Calculated properties

A Cr atom occupying a Si lattice site in Ag₂HgSiTe₂Se₂ [C2] was studied in the study of a defect (r2SCAN+rVV10, along one configuration coordinate), where its defect luminescence FWHM at room temperature equals 0.24 eV and its total Huang-Rhys (HR) factor of the defect centre equals 16.9.
A Ti atom occupying a Nb lattice site in LiNb₃O₈ [P2₁/c] was studied in the study of a defect (r2SCAN, along one configuration coordinate), where its defect luminescence FWHM at room temperature equals 0.78 eV and its total Huang-Rhys (HR) factor of the defect centre equals 23.1.
Within the study of a defect (r2SCAN, along one configuration coordinate), Si on N's site in CuBC4N4 [P-43m] is found to have a defect luminescence FWHM at room temperature of 0.16 eV.